{"formula": "SrGa2Ge2O8", "sg": "P21/c", "case": "Al on Ge's site, site 4e at 0.06 0.08 0.74", "xc": "r²SCAN with HSE06 band edges", "remark": "further charges may be stable", "zero phonon line (electron capture at charge 0) [eV]": 3.10, "relaxation energy (electron capture at charge 0) [eV]": 1.27, "mean phonon energy (electron capture at charge 0) [meV]": 60, "lower bound on the Huang Rhys factor (electron capture at charge 0)": 21.2, "classical barrier to nonradiative capture (electron capture at charge 0) [eV]": 0.66, "emission peak if radiative (electron capture at charge 0) [eV]": 1.83}
{"formula": "ZnInGaO4", "sg": "Cmcm, #63", "case": "N incorporated on the O sublattice (N_O), site 8g at 0.24 0.51 0.25", "xc": "r²SCAN with HSE06 band edges", "zero phonon line (hole capture at charge -1) [eV]": 1.37, "relaxation energy (hole capture at charge -1) [eV]": 0.57, "mean phonon energy (hole capture at charge -1) [meV]": 34, "lower bound on the Huang Rhys factor (hole capture at charge -1)": 16.7, "classical barrier to nonradiative capture (hole capture at charge -1) [eV]": 0.29, "emission peak if radiative (hole capture at charge -1) [eV]": 0.81}
{"formula": "Ca3Si8P14", "sg": "P21/c, #14", "case": "vacant P site (Va_P), site 4e at 0.16 0.55 0.87", "xc": "r²SCAN with HSE06 band edges", "remark": "further charges may be stable", "zero phonon line (electron capture at charge +1) [eV]": 0.81, "classical barrier to nonradiative capture (electron capture at charge +1) [eV]": 0.03}
{"formula": "Sr3WO6", "sg": "R-3", "case": "Nd on Sr's site", "xc": "r²SCAN with HSE06 band edges", "remark": "further charges may be stable", "zero phonon line (hole capture at charge 0) [eV]": 3.75, "relaxation energy (hole capture at charge 0) [eV]": 0.93, "mean phonon energy (hole capture at charge 0) [meV]": 78, "lower bound on the Huang Rhys factor (hole capture at charge 0)": 12.0, "classical barrier to nonradiative capture (hole capture at charge 0) [eV]": 2.12, "emission peak if radiative (hole capture at charge 0) [eV]": 2.81}
{"formula": "InTa(PO4)2(SO4)", "sg": "Cc, #9", "case": "H interstitial defect (H_i)", "xc": "r²SCAN with HSE06 band edges", "zero phonon line (hole capture at charge 0) [eV]": 3.69, "relaxation energy (hole capture at charge 0) [eV]": 1.07, "mean phonon energy (hole capture at charge 0) [meV]": 110, "classical barrier to nonradiative capture (hole capture at charge 0) [eV]": 1.60, "emission peak if radiative (hole capture at charge 0) [eV]": 2.62, "emission width at 300 K (hole capture at charge 0) [eV]": 0.82}
{"formula": "YF3", "sg": "P63/m", "case": "Hf on Y's site", "xc": "r²SCAN with HSE06 band edges", "zero phonon line (hole capture at charge 0) [eV]": 8.42, "relaxation energy (hole capture at charge 0) [eV]": 1.93, "mean phonon energy (hole capture at charge 0) [meV]": 44, "lower bound on the Huang Rhys factor (hole capture at charge 0)": 44.0, "classical barrier to nonradiative capture (hole capture at charge 0) [eV]": 5.43, "emission peak if radiative (hole capture at charge 0) [eV]": 6.49}
{"formula": "Sc₃GaO₆ (scandium gallium oxide)", "sg": "R-3", "case": "Sm atom occupying a Sc lattice site", "xc": "r²SCAN with HSE06 band edges", "zero phonon line (electron capture at charge +1) [eV]": 5.65, "relaxation energy (electron capture at charge +1) [eV]": 1.06, "mean phonon energy (electron capture at charge +1) [meV]": 65, "lower bound on the Huang Rhys factor (electron capture at charge +1)": 16.2, "classical barrier to nonradiative capture (electron capture at charge +1) [eV]": 4.96, "emission peak if radiative (electron capture at charge +1) [eV]": 4.59}
{"formula": "Al5C3N", "sg": "P63/mmc, #194", "case": "vacant Al site (Va_Al), site 4f at 1/3 2/3 0.05", "xc": "r²SCAN with HSE06 band edges", "zero phonon line (hole capture at charge -3) [eV]": 1.37, "relaxation energy (hole capture at charge -3) [eV]": 0.47, "classical barrier to nonradiative capture (hole capture at charge -3) [eV]": 0.42, "emission peak if radiative (hole capture at charge -3) [eV]": 0.89}
{"formula": "LiSr2(CN2)Br3", "sg": "Fd-3m", "case": "O on N's site", "xc": "r²SCAN with HSE06 band edges", "remark": "further charges may be stable", "zero phonon line (hole capture at charge -1) [eV]": 3.66, "relaxation energy (hole capture at charge -1) [eV]": 1.39, "mean phonon energy (hole capture at charge -1) [meV]": 86, "classical barrier to nonradiative capture (hole capture at charge -1) [eV]": 0.92, "emission peak if radiative (hole capture at charge -1) [eV]": 2.27, "emission width at 300 K (hole capture at charge -1) [eV]": 0.84}
{"formula": "RbTiO(PO4)", "sg": "Pna21, #33", "case": "vacant O site (Va_O), site 4a at 0.22 0.55 0.68", "xc": "r²SCAN with HSE06 band edges", "remark": "further charges may be stable", "zero phonon line (hole capture at charge +1) [eV]": 3.61, "relaxation energy (hole capture at charge +1) [eV]": 0.62, "mean phonon energy (hole capture at charge +1) [meV]": 91, "lower bound on the Huang Rhys factor (hole capture at charge +1)": 6.8, "classical barrier to nonradiative capture (hole capture at charge +1) [eV]": 3.58, "emission peak if radiative (hole capture at charge +1) [eV]": 2.99}
{"formula": "Ga3Al2P3S3", "sg": "Pmm2, #25", "case": "vacant S site (Va_S), site 1b at 0 0.5 0.22", "xc": "r²SCAN with HSE06 band edges", "remark": "further charges may be stable", "zero phonon line (electron capture at charge +2) [eV]": 2.02, "relaxation energy (electron capture at charge +2) [eV]": 0.92, "mean phonon energy (electron capture at charge +2) [meV]": 20, "lower bound on the Huang Rhys factor (electron capture at charge +2)": 46.0, "classical barrier to nonradiative capture (electron capture at charge +2) [eV]": 0.33, "emission peak if radiative (electron capture at charge +2) [eV]": 1.10}
{"formula": "Lu6WO12", "sg": "R-3, #148", "case": "H interstitial defect (H_i)", "xc": "r²SCAN with HSE06 band edges", "zero phonon line (hole capture at charge 0) [eV]": 3.29, "relaxation energy (hole capture at charge 0) [eV]": 0.89, "mean phonon energy (hole capture at charge 0) [meV]": 74, "lower bound on the Huang Rhys factor (hole capture at charge 0)": 12.1, "classical barrier to nonradiative capture (hole capture at charge 0) [eV]": 1.60, "emission peak if radiative (hole capture at charge 0) [eV]": 2.39}
{"formula": "PbB4O7", "sg": "Pmn21, #31", "case": "N incorporated on the O sublattice (N_O), site 4b at 0.22 0.87 0.32", "xc": "r²SCAN with HSE06 band edges", "zero phonon line (electron capture at charge 0) [eV]": 4.01, "relaxation energy (electron capture at charge 0) [eV]": 1.28, "mean phonon energy (electron capture at charge 0) [meV]": 115, "classical barrier to nonradiative capture (electron capture at charge 0) [eV]": 1.46, "emission peak if radiative (electron capture at charge 0) [eV]": 2.73, "emission width at 300 K (electron capture at charge 0) [eV]": 0.91}
{"formula": "La3BO3N2", "sg": "Pnma, #62", "case": "N-on-B antisite (N_B)", "xc": "r²SCAN with HSE06 band edges", "remark": "further charges may be stable", "zero phonon line (electron capture at charge +1) [eV]": 1.30, "relaxation energy (electron capture at charge +1) [eV]": 1.08, "mean phonon energy (electron capture at charge +1) [meV]": 83, "lower bound on the Huang Rhys factor (electron capture at charge +1)": 13.0, "classical barrier to nonradiative capture (electron capture at charge +1) [eV]": 0.01}
{"formula": "YWN3", "sg": "C2/c, #15", "case": "vacant Y site (Va_Y), site 4e at 0 0.71 0.25", "xc": "r²SCAN with HSE06 band edges", "remark": "further charges may be stable", "zero phonon line (electron capture at charge +1) [eV]": 1.86, "relaxation energy (electron capture at charge +1) [eV]": 0.51, "mean phonon energy (electron capture at charge +1) [meV]": 97, "classical barrier to nonradiative capture (electron capture at charge +1) [eV]": 0.89, "emission peak if radiative (electron capture at charge +1) [eV]": 1.35, "emission width at 300 K (electron capture at charge +1) [eV]": 0.54}
{"formula": "MgCoBO4", "sg": "Pnma, #62", "case": "vacant O site (Va_O), site 4c at 0.05 0.25 0.74", "xc": "r²SCAN with HSE06 band edges", "zero phonon line (hole capture at charge 0) [eV]": 2.54, "relaxation energy (hole capture at charge 0) [eV]": 0.68, "mean phonon energy (hole capture at charge 0) [meV]": 66, "lower bound on the Huang Rhys factor (hole capture at charge 0)": 10.3, "emission peak if radiative (hole capture at charge 0) [eV]": 1.86}
{"formula": "Ruddlesden-Popper Ba2SnO4", "sg": "I4/mmm", "case": "Ba vacancy", "xc": "r²SCAN with HSE06 band edges", "zero phonon line (electron capture at charge -1) [eV]": 3.11, "relaxation energy (electron capture at charge -1) [eV]": 0.93, "mean phonon energy (electron capture at charge -1) [meV]": 45, "lower bound on the Huang Rhys factor (electron capture at charge -1)": 20.6, "classical barrier to nonradiative capture (electron capture at charge -1) [eV]": 1.28, "emission peak if radiative (electron capture at charge -1) [eV]": 2.18}
{"formula": "Si2(CN2)N2", "sg": "Aea2", "case": "Al on Si's site", "xc": "r²SCAN with HSE06 band edges", "remark": "further charges may be stable", "zero phonon line (electron capture at charge 0) [eV]": 4.42, "relaxation energy (electron capture at charge 0) [eV]": 0.68, "mean phonon energy (electron capture at charge 0) [meV]": 92, "lower bound on the Huang Rhys factor (electron capture at charge 0)": 7.4, "classical barrier to nonradiative capture (electron capture at charge 0) [eV]": 5.17, "emission peak if radiative (electron capture at charge 0) [eV]": 3.74}
{"formula": "Na5Nd4Si4O16F", "sg": "I-4, #82", "case": "vacant Nd site (Va_Nd)", "xc": "r²SCAN with HSE06 band edges", "remark": "further charges may be stable", "zero phonon line (electron capture at charge -2) [eV]": 3.71, "relaxation energy (electron capture at charge -2) [eV]": 1.38, "mean phonon energy (electron capture at charge -2) [meV]": 69, "lower bound on the Huang Rhys factor (electron capture at charge -2)": 20.0, "classical barrier to nonradiative capture (electron capture at charge -2) [eV]": 0.99, "emission peak if radiative (electron capture at charge -2) [eV]": 2.33}
{"formula": "Cu₂BeSiTe₄", "sg": "I-42m", "case": "Sm atom occupying a Cu lattice site", "xc": "r²SCAN+rVV10 with HSE06 band edges", "remark": "further charges may be stable", "zero phonon line (electron capture at charge +1) [eV]": 0.50, "relaxation energy (electron capture at charge +1) [eV]": 0.24, "mean phonon energy (electron capture at charge +1) [meV]": 19, "classical barrier to nonradiative capture (electron capture at charge +1) [eV]": 0.07}
{"formula": "monoclinic double perovskite Sr2CaMoO6", "case": "H interstitial defect (H_i)", "xc": "r²SCAN with HSE06 band edges", "remark": "further charges may be stable", "zero phonon line (hole capture at charge 0) [eV]": 3.09, "relaxation energy (hole capture at charge 0) [eV]": 0.92, "mean phonon energy (hole capture at charge 0) [meV]": 74, "lower bound on the Huang Rhys factor (hole capture at charge 0)": 12.4, "classical barrier to nonradiative capture (hole capture at charge 0) [eV]": 1.27, "emission peak if radiative (hole capture at charge 0) [eV]": 2.17}
{"formula": "Hf3O3N2", "sg": "Cm, #8", "case": "C incorporated on the N sublattice (C_N), site 2a at 0.56 0 0.36", "xc": "r²SCAN with HSE06 band edges", "remark": "further charges may be stable", "zero phonon line (electron capture at charge 0) [eV]": 3.03, "relaxation energy (electron capture at charge 0) [eV]": 0.72, "mean phonon energy (electron capture at charge 0) [meV]": 61, "lower bound on the Huang Rhys factor (electron capture at charge 0)": 11.8, "emission peak if radiative (electron capture at charge 0) [eV]": 2.31}
{"formula": "SrCuSbOSe2", "sg": "P21/m, #11", "case": "La incorporated on the Sr sublattice (La_Sr)", "xc": "r²SCAN with HSE06 band edges", "zero phonon line (hole capture at charge -1) [eV]": 1.17, "relaxation energy (hole capture at charge -1) [eV]": 0.44, "mean phonon energy (hole capture at charge -1) [meV]": 20, "lower bound on the Huang Rhys factor (hole capture at charge -1)": 22.6, "classical barrier to nonradiative capture (hole capture at charge -1) [eV]": 0.30, "emission peak if radiative (hole capture at charge -1) [eV]": 0.72}
{"formula": "wurtzite-derived Zn3WN4", "case": "N-on-Zn antisite (N_Zn), site 4b at 0.25 0.33 0.5", "xc": "r²SCAN with HSE06 band edges", "zero phonon line (electron capture at charge 0) [eV]": 2.26, "relaxation energy (electron capture at charge 0) [eV]": 0.58, "mean phonon energy (electron capture at charge 0) [meV]": 75, "lower bound on the Huang Rhys factor (electron capture at charge 0)": 7.7, "classical barrier to nonradiative capture (electron capture at charge 0) [eV]": 1.21, "emission peak if radiative (electron capture at charge 0) [eV]": 1.68}
{"formula": "3C-SiC", "sg": "F-43m, #216", "case": "Li incorporated on the Si sublattice (Li_Si)", "xc": "DD-RSH-CAM", "zero phonon line (hole capture at charge -1) [eV]": 1.48, "relaxation energy (hole capture at charge -1) [eV]": 0.37, "mean phonon energy (hole capture at charge -1) [meV]": 74, "lower bound on the Huang Rhys factor (hole capture at charge -1)": 4.9, "classical barrier to nonradiative capture (hole capture at charge -1) [eV]": 0.84, "emission peak if radiative (hole capture at charge -1) [eV]": 1.11}
{"formula": "Dy2O3", "sg": "Ia-3", "case": "interstitial W", "xc": "HSE06", "remark": "further charges may be stable", "zero phonon line (hole capture at charge +2) [eV]": 3.16, "relaxation energy (hole capture at charge +2) [eV]": 0.95, "mean phonon energy (hole capture at charge +2) [meV]": 57, "lower bound on the Huang Rhys factor (hole capture at charge +2)": 16.7, "classical barrier to nonradiative capture (hole capture at charge +2) [eV]": 1.28, "emission peak if radiative (hole capture at charge +2) [eV]": 2.21}
{"formula": "Hg2P2O7·2H2O", "sg": "P-1, #2", "case": "S incorporated on the O sublattice (S_O), site 2i at 0.16 0.76 0.02", "xc": "r²SCAN with HSE06 band edges", "remark": "further charges may be stable", "zero phonon line (electron capture at charge +1) [eV]": 2.89, "relaxation energy (electron capture at charge +1) [eV]": 1.09, "mean phonon energy (electron capture at charge +1) [meV]": 60, "classical barrier to nonradiative capture (electron capture at charge +1) [eV]": 0.75, "emission peak if radiative (electron capture at charge +1) [eV]": 1.80, "emission width at 300 K (electron capture at charge +1) [eV]": 0.66}
{"formula": "cristobalite-type BPO4", "sg": "I-4, #82", "case": "N incorporated on the O sublattice (N_O)", "xc": "r²SCAN with HSE06 band edges", "zero phonon line (electron capture at charge 0) [eV]": 5.58, "relaxation energy (electron capture at charge 0) [eV]": 1.33, "mean phonon energy (electron capture at charge 0) [meV]": 120, "lower bound on the Huang Rhys factor (electron capture at charge 0)": 11.1, "classical barrier to nonradiative capture (electron capture at charge 0) [eV]": 3.39, "emission peak if radiative (electron capture at charge 0) [eV]": 4.25}
{"formula": "GaAl7O12", "sg": "R-3", "case": "N on O's site, site 18f at 0.0 0.16 0.25", "xc": "r²SCAN with HSE06 band edges", "zero phonon line (electron capture at charge 0) [eV]": 4.40, "relaxation energy (electron capture at charge 0) [eV]": 1.34, "mean phonon energy (electron capture at charge 0) [meV]": 77, "lower bound on the Huang Rhys factor (electron capture at charge 0)": 17.3, "emission peak if radiative (electron capture at charge 0) [eV]": 3.06}
{"formula": "La2CuGaSe5", "sg": "Cmc21, #36", "case": "N incorporated on the Se sublattice (N_Se), site 4a at 0 0.29 0.03", "xc": "r²SCAN+rVV10 with HSE06 band edges", "zero phonon line (electron capture at charge 0) [eV]": 0.79, "relaxation energy (electron capture at charge 0) [eV]": 0.38, "mean phonon energy (electron capture at charge 0) [meV]": 36, "lower bound on the Huang Rhys factor (electron capture at charge 0)": 10.6, "classical barrier to nonradiative capture (electron capture at charge 0) [eV]": 0.11, "emission peak if radiative (electron capture at charge 0) [eV]": 0.41}
{"formula": "MgSeO4", "sg": "Pnma, #62", "case": "vacant Mg site (Va_Mg)", "xc": "r²SCAN with HSE06 band edges", "zero phonon line (electron capture at charge -1) [eV]": 3.02, "relaxation energy (electron capture at charge -1) [eV]": 1.47, "mean phonon energy (electron capture at charge -1) [meV]": 74, "lower bound on the Huang Rhys factor (electron capture at charge -1)": 20.0, "classical barrier to nonradiative capture (electron capture at charge -1) [eV]": 0.41, "emission peak if radiative (electron capture at charge -1) [eV]": 1.55}
{"formula": "LiBa2ReN4", "sg": "P21/m, #11", "case": "Mn incorporated on the Li sublattice (Mn_Li)", "xc": "r²SCAN with HSE06 band edges", "remark": "further charges may be stable", "zero phonon line (electron capture at charge +2) [eV]": 2.34, "relaxation energy (electron capture at charge +2) [eV]": 0.66, "mean phonon energy (electron capture at charge +2) [meV]": 63, "lower bound on the Huang Rhys factor (electron capture at charge +2)": 10.5, "classical barrier to nonradiative capture (electron capture at charge +2) [eV]": 1.06, "emission peak if radiative (electron capture at charge +2) [eV]": 1.68}